DFT results

Q: What does r²SCAN+rVV10, from the optical spectrum give for Ag4TlSe3 in No. 123?
A: The plasma energy of the free electrons is 1.96 eV.

Task: estimate the r²SCAN+rVV10 shifted to the HSE06 gap result for C22H17N in No. 5.
Answer: onset of direct absorption at 1 per μm 3.61 eV, computed onset above band gap 0.02 eV, onset of direct absorption at 10 per μm 3.62 eV, direct absorption at 589 nm 0.00 per μm and efficiency of an ideal solar cell 0.5 μm thick by direct absorption 0.8 %